With r2SCAN+rVV10, we obtain for SnSbAs (P3m1) an abs. cross section per particle volume (small sphere in water, 400–700 nm) of 4.1 μm²/μm³ and an abs. cross section per particle volume (small sphere in water, 700–1350 nm) of 0.95 μm²/μm³.

With r²SCAN, we obtain for WNi₂Ir (Pmmn) an abs. cross section per particle volume (small sphere in water, 400–700 nm) of 7.3 μm²/μm³ and an abs. cross section per particle volume (small sphere in water, 700–1350 nm) of 3.2 μm²/μm³.